Computed values

crystal  symmetry  functional  result  expt.
cubic Al3In  Pm-3m, #221  PBE  electronic DOS in a window of about ±0.4 eV centered on the Fermi energy 0.450 states/eV per atom  -
rhombohedral CaTl  R-3m, #166  LDA  electronic DOS in a window of about ±0.4 eV centered on the Fermi energy 0.474 states/eV per atom  -
t-zirconium(IV) oxide  -  r2SCAN  computed Eg^dir 4.71 eV  ZrO2 (tetragonal, P42/nmc): smallest direct gap = 5.87 eV (film, nanostructure, 5 nm layers in Al2O3 nanolaminate, Al2O3 absorption subtracted, optical transmission and reflection)
tetragonal IrCu2Al3  P4/mmm, #123  PET-OMAD-S (machine-learned potential)  lowest optical phonon frequency at Γ (imaginary shown as negative) 104.1 cm⁻¹  -